Ni2Cu2H3 [Cmmm, no. 65], spin-orbit: if heavy / r2SCAN meta-GGA / logarithmically averaged phonon energy ħω_log 42.7 meV / clean-limit London penetration depth (r2SCAN, with any spin-orbit correction) 44 nm / clean-limit coherence length (r2SCAN, with any SOC correction) 1322 nm / r2SCAN Fermi-surface spread of the superconducting gap Δ_k, including any spin-orbit correction 133 % / λ × mean-squared phonon energy from r2SCAN (SOC correction included, if any) 1509 meV²
Y3Cu2 [P4/mbm, no. 127], spin-orbit: if heavy / r2SCAN meta-GGA / logarithmically averaged phonon energy ħω_log 11.5 meV / clean-limit London penetration depth (r2SCAN, with any spin-orbit correction) 86 nm / clean-limit coherence length (r2SCAN, with any SOC correction) 241 nm / r2SCAN Fermi-surface spread of the superconducting gap Δ_k, including any spin-orbit correction 34 % / λ × mean-squared phonon energy from r2SCAN (SOC correction included, if any) 93 meV²